DFT results

[r2SCAN] Ca2Pt3AgGe4 (#115): hyperbolic spectral bandwidth Δ(ħω) = 0.00 eV, interband ε2 averaged over 800–2500 nm = 40
[r²SCAN with HSE06 band edges] BaAu2P4 (#70), v_Ba, in the growth that favours it most (remark: further charges may be stable): midgap formation energy = 1.07 eV
[HSE06] FeN2 (Pnnm), Zn substituting for Fe, 1 in 8: D(E) averaged from about 0.4 eV below to about 0.4 eV above EF = 0.131 states/eV per atom
[r2SCAN] Ca2TiSn2O8 (C2/m), at 300 K: 3rd-order/2nd-order force ratio in percent for thermal displacements with classical statistics = 16, 4ph percentage of the scattering rate of heat-carrying modes = 4, coherences' conductivity κC as a percentage of total lattice thermal conductivity = 5
[r2SCAN] Mn3Ir4Al (#47): (ρλ)_max (worst transport axis) = 824 ×10⁻¹⁶ Ω m²
[r²SCAN shifted to the HSE06 gap] K2AgMgF6 (#123): static index of refraction (electronic only) = 2.14, electronic dielectric constant = 4.57, refractive index at 589 nm = 3.78, Δn (long-wavelength limit) = 0.953, optical birefringence at 589 nm = 3.066, energy at which direct absorption first reaches 1 per micrometre = 2.01 eV
[r2SCAN] amorphous Si2N2O, Ga on Si's site, mean over sites, Fermi level at the valence band's top, against α-Ga and Si (remark: the same calculation in HSE06 failed its lab check in oxides; a learned potential made the glass): formation energy in charge state 0 = 3.34 eV, formation energy in charge state -1 = 3.74 eV, formation energy in charge state -2 = 7.38 eV
[r²SCAN with HSE06 band edges] Rb3PdH5 (#127), Pd_i (remark: further charges may be stable): unpaired electron number in the q = +2 state = 0.00, unpaired electron number in the q = +1 state = 1, unpaired electron number in the q = 0 state = 0.00
[M06-SX] Mg4HgS2Se3 (#160), +3.6% shear strain between [11-20] and [0001]: calculated direct band gap = 1.895 eV
[PET-OMat-S (machine-learned potential)] Nb2Ir2SiGe (P-6m2): Voigt–Reuss–Hill shear modulus = 102.3 GPa, modulus of elasticity (Hill average) = 267.2 GPa, elastic stiffness constant C11 = 404.5 GPa, elastic stiffness constant C12 = 235.4 GPa, elastic stiffness constant C13 = 102.7 GPa, elastic stiffness constant C33 = 395.6 GPa
[SevenNet-l3i5 (machine-learned potential)] LaCu2Zn3 (#191): lowest optical phonon frequency at Γ (imaginary shown as negative) = 73.26 cm^-1
[r2SCAN] antiperovskite Sc3AlC (Pm-3m), (100) surface, ending in Sc2C over ScAl: electron work function = 3.4 eV
[r²SCAN with HSE06 band edges] Ag2BiSbSe4 (#74), Ag_Bi (remark: further charges may be stable): acceptor ionization energy (-/0) = 0.00 eV, (-/0) defect level below the bottom of the conduction band = 0.66 eV, (2-/-) defect level above the top of the valence band = 0.00 eV, (2-/-) defect level below the bottom of the conduction band = 0.66 eV
[r²SCAN+U] BaNi2In8O15 (Cmc21): magnetic moment = 0.0 μB per atom
[HSE06] Cs2ZnTiTe4 (I-42m): lowest optical phonon frequency at Γ (imaginary shown as negative) = 30.61 cm^-1
[r2SCAN] Sr2BN2I (P21/m), at 600 K: lattice contribution to the thermal conductivity parallel to a = 0.71 W/(m K), κph ∥ c = 0.62 W/(m K)
[r2SCAN] Cr3Ga (#223): density ρ = 6.54 g/cm³, atomization energy per atom = 3.33 eV atom⁻¹, electronic DOS g(EF) = 0.41 per eV per atom
[r²SCAN+U] Sr16Co7PtMo8O48 (P-1): enthalpy of formation = -2.5 eV atom⁻¹
[r2SCAN] Zr3NiRh2Al3 (#189): abs(CQ) for Ni = 10.1 MHz, highest NQR transition frequency for Ni = 5.07 MHz, electric field gradient (EFG) Vzz at rhodium nuclei = 17.7 ×10²¹ V/m², Rh quadrupolar asymmetry parameter ηQ = 0.00, electric field gradient (EFG) Vzz at aluminum nuclei = 0.86 ×10²¹ V/m², Al quadrupolar asymmetry parameter ηQ = 0.61
[r2SCAN] LaMg5Ni (#63): single-crystal elastic constant C11 = 71.9 GPa, single-crystal elastic constant C12 = 29.8 GPa, single-crystal elastic constant C13 = 41.4 GPa, single-crystal elastic constant C22 = 90.6 GPa, single-crystal elastic constant C23 = 26.7 GPa, single-crystal elastic constant C33 = 63.7 GPa
[PET-OMat-S (machine-learned potential)] LaFe2C2 (#139): mean atomic volume = 12 Å³ per atom
[r²SCAN shifted to the HSE06 gap] Na5RuO5 (#12): static index of refraction (electronic only) = 2.15, electronic dielectric constant = 4.61, refractive index at 589 nm = 2.40, Δn (long-wavelength limit) = 0.176, optical birefringence at 589 nm = 0.341, energy at which direct absorption first reaches 1 per micrometre = 2.56 eV
[r2SCAN] scheelite-type CaMoO4: elastic stiffness constant C66 = 45.7 GPa [measured: C66 = 45.8 GPa (powellite, single crystal, 298 K)]
[r²SCAN+rVV10] CsSmCdTe3 (#63): rms vibrational amplitude of Cs in the a direction at 298 K = 0.149 Å, rms displacement u_rms of Cs along [010] at T = 298 K = 0.146 Å, u_rms,∥c(Cs, 298 K) = 0.192 Å, rms vibrational amplitude of Sm in the a direction at 298 K = 0.104 Å, rms displacement u_rms of Sm along [010] at T = 298 K = 0.139 Å, u_rms,∥c(Sm, 298 K) = 0.108 Å
[PBEsol] RhAsS (#31): median photon energy of the optical transitions = 3.077 eV
[TM] Rh2Co3Ni (#12), +2% uniaxial strain along [001], other dimensions held: D(E) averaged from about 0.2 eV below to about 0.2 eV above EF = 1.119 states/eV per atom, spin polarisation of the electronic states near the Fermi level = -42.85 %, largest atomic spin magnetic moment = 1.942 μB
[TM] Pt3Ge2 (#63), Re_Pt (10-fold site), 16.7% Re: D(E) averaged from about 0.4 eV below to about 0.4 eV above EF = 0.483 states/eV per atom
[r²SCAN+rVV10] Fm-3m Co2MnSi(110) on P4/mmm TiAl(110): ideal work of separation (W_sep) = 3.72 J/m^2, shortest film–substrate distance = 2.44 Å, ΔΦ (Co2MnSi relative to TiAl) = 0.57 eV
[r2SCAN] CoPdPt3 (#12): (ρλ)_max (worst transport axis) = 20.9 ×10⁻¹⁶ Ω m²
[r²SCAN shifted to the HSE06 gap] Sc3Ag3Sb4 (#220): coefficient of direct absorption for 589 nm light = 93 per μm, limiting efficiency of a 0.5-micrometre-thick solar cell based on the direct absorption spectrum = 20.2 %
[HSE06] Ag2ZnGeS3Se (Cm): ⟨dNN⟩ (Zn site, 4-fold coordination) = 2.410 Å
[the RPA on formation and cohesion (on r²SCAN's orbitals)] SbSeBr (Pnma): cohesive energy E_coh from ACFDT-RPA = 2.56 eV atom⁻¹, formation energy in the random phase approximation = -0.47 eV atom⁻¹